Task: estimate the HSE06 hybrid DFT result for CsBiGeS4 (space group P21/c).
Answer: conventional cell volume 855.4 Å³ and number of formula units Z 4

Q: What does r2SCAN meta-GGA give for AuCu3-type LaBi3?
A: The conventional cell volume is 125.8 Å³ and the number of atoms in the cell is 4.

Task: estimate the r²SCAN+rVV10 result for TbPdBi (space group F-43m).
Answer: conventional cell volume 294.7 Å³, number of atoms in the cell 12 and volume per atom 24.56 Å³

Q: What does r2SCAN meta-GGA give for Pd4Ag3 (space group I4/mmm)?
A: The conventional cell volume is 221.8 Å³ and the number of atoms in the cell is 14.

Q: What does SevenNet-l3i5 (machine-learned potential) give for Ti2TaNbO8 (space group Pm)?
A: The conventional cell volume is 138.5 Å³ and the number of formula units Z is 1.

Q: What does PET-OMat-S (machine-learned potential) give for Ir5Ni (space group P4/mmm)?
A: The conventional cell volume (Z = 1) is 83.54 Å³.

Q: What does optB88-vdW give for NbB4 (space group No. 71)?
A: The conventional cell volume (10 atoms) is 91.74 Å³ and the volume per atom is 9.174 Å³.

Q: What does DFT (PBE) give for AuFeSe2 (space group No. 160)?
A: The conventional cell volume (hexagonal axes, 12 atoms) is 290.8 Å³.

Task: estimate the AM05 result for LiCa (space group P4/mmm).
Answer: conventional cell volume (Z = 1) 62.42 Å³

Q: What does SevenNet-l3i5 (machine-learned potential) give for NiAg3 (space group P63/mmc)?
A: The conventional cell volume (8 atoms) is 130.3 Å³.

Task: estimate the PET-OMat-S (machine-learned potential) result for Cu3Zn3P4 (space group No. 215).
Answer: conventional cell volume (10 atoms) 168.9 Å³

Task: estimate the DFT (PBEsol) result for Ti3C2Ta (space group No. 194).
Answer: conventional cell volume (Z = 2) 151.7 Å³

Q: What does r2SCAN meta-GGA give for calcium thiosilicate (space group No. 4)?
A: The conventional cell volume is 313.6 Å³ and the number of atoms in the cell is 14.

Q: What does SevenNet-0 (machine-learned potential) give for CaMg2La (space group No. 225)?
A: The conventional cell volume (16 atoms) is 496.7 Å³.

Task: estimate the PET-MAD-S 1.6 (machine-learned potential) result for ZrNbSi4 (space group Amm2).
Answer: conventional cell volume (Z = 2) 188.8 Å³

Q: What does r²SCAN+rVV10 give for Tb3As2S (space group No. 12)?
A: The conventional cell volume is 561.4 Å³ and the number of formula units Z is 4.

Q: What does PW91 give for PtCo2Ni (space group No. 156)?
A: The conventional cell volume (4 atoms) is 49.66 Å³.

Task: estimate the r²SCAN+rVV10 result for AgScSe2 (space group R-3m).
Answer: conventional cell volume (hexagonal axes) 260.5 Å³ and number of atoms in the cell 12

Task: estimate the r2SCAN meta-GGA result for Ca3Y(BO3)3 (space group No. 38).
Answer: conventional cell volume 388.5 Å³, number of atoms in the cell 32 and volume per atom 12.14 Å³

Q: What does BLYP give for PbAg2Se2 (space group P-3m1)?
A: The conventional cell volume (5 atoms) is 136.6 Å³.

Q: What does rev-vdW-DF2 give for ScNbSe2Te2 (space group No. 187)?
A: The conventional cell volume (Z = 1) is 154.2 Å³.

Task: estimate the PET-OMat-S (machine-learned potential) result for chalcopyrite AIS (space group No. 122).
Answer: conventional cell volume (Z = 4) 403.5 Å³

Task: estimate the optB86b-vdW result for Ti2AgCd (space group P4/mmm).
Answer: conventional cell volume (Z = 1) 69.40 Å³ and volume per atom 17.35 Å³

Task: estimate the PET-OMat-S (machine-learned potential) result for PbSnSSe (space group No. 25).
Answer: conventional cell volume (Z = 1) 112.9 Å³ and volume per atom 28.23 Å³

Task: estimate the r2SCAN meta-GGA result for Cu2Ni3SnS6 (space group No. 1).
Answer: conventional cell volume (Z = 1) 219.5 Å³ and volume per atom 18.29 Å³

Q: What does mBEEF give for Mn2C (space group No. 140)?
A: The conventional cell volume (Z = 4) is 107.0 Å³ and the volume per atom is 8.913 Å³.

Q: What does r2SCAN meta-GGA give for Sc4CSeS2 (space group No. 10)?
A: The conventional cell volume (Z = 1) is 137.6 Å³.

Q: What does Stillinger-Weber (force field) give for CdZn2STe2 (space group P3m1)?
A: The conventional cell volume is 163.0 Å³ and the number of formula units Z is 1.

Task: estimate the PBEsol+D3 result for hexagonal gallium(II) telluride (space group No. 194).
Answer: conventional cell volume 232.0 Å³ and number of atoms in the cell 8

Task: estimate the r2SCAN meta-GGA result for Pt2Al3 (space group No. 164).
Answer: conventional cell volume (5 atoms) 79.61 Å³

Q: What does HSE06 hybrid DFT give for In3GaSe4Te4 (space group P1)?
A: The conventional cell volume is 370.1 Å³ and the number of atoms in the cell is 12.

Task: estimate the DFT (PBE) result for CuFeHf2O6 (space group No. 146).
Answer: conventional cell volume (hexagonal axes) 358.9 Å³, number of atoms in the cell 30 and volume per atom 11.96 Å³